We ran r2SCAN+U on NaNpTaO₆ (space group P3̄1c) and found that its mean Bader charge (Na) is 0.91 e, its mean Bader charge (Np) is 2.83 e, its mean Bader charge (Ta) is 2.96 e and its mean Bader charge (O) is -1.12 e.
When Ca₃Pd₂Zn₉ (space group Immm) is calculated with DFT-r2SCAN, the states at the Fermi level per eV per atom of its element (Ca 3d) is 0.57, the states at the Fermi level per eV per atom of its element (Pd 4d) is 0.17 and the states at the Fermi level per eV per atom of its element (Zn 3d) is 0.007.
When Sn₂SeS₃ (space group Pm) is calculated with r2SCAN and r2SCAN+rVV10, the highest polar longitudinal frequency is 343 cm-1.
We ran DFT-PBEsol on MnCuPt₈ (space group P4/m) (remark: not the ground state) and found that its bulk modulus is 254 GPa.